At the r2SCAN+rVV10 level, monoclinic ordered Mg0.5Cd0.25Zn0.25Te (Cm) shows an energy of formation of -0.77 eV/atom.
According to MACE-MPA-0 (machine-learned potential), orthorhombic LuTaN2O (Pmc21) has an energy of formation of -2.02 eV/atom.
According to r2SCAN meta-GGA, monoclinic Ca3Au4Zn2 (C2/m) has an energy of formation of -0.70 eV/atom.
According to DFT (PBEsol), CoAgAl2 (P-3m1) has an energy of formation of -0.22 eV/atom.
At the r2SCAN meta-GGA level, orthorhombic Sr2Pt10H (Cmm2) shows an energy of formation of -0.54 eV/atom.
According to r2SCAN meta-GGA, V3Ga2C (P4132) has an energy of formation of -0.46 eV/atom.
At the PET-OMat-S (machine-learned potential) level, tetragonal ordered K3Au2Br0.5Cl0.5 (I4/mmm) shows an energy of formation of -0.83 eV/atom.
At the r2SCAN meta-GGA level, tetragonal NdCoGe (P4/nmm) shows an energy of formation of -0.61 eV/atom.
At the HSE06 hybrid DFT level, monoclinic FeMn3Pd3 (Cm) (remark: not the ground state; doubtful: it includes the strain energy of another functional's geometry) shows an energy of formation of -0.28 eV/atom.
At the r2SCAN meta-GGA level, orthorhombic BaPdP2O7 (Pnma) shows an energy of formation of -2.37 eV/atom.
At the r2SCAN meta-GGA level, monoclinic Cu4Zn5Ga (C2/m) shows an energy of formation of -0.06 eV/atom.
At the r2SCAN meta-GGA level, Ba2PdHfO6 (Fm-3m) shows an energy of formation of -2.63 eV/atom.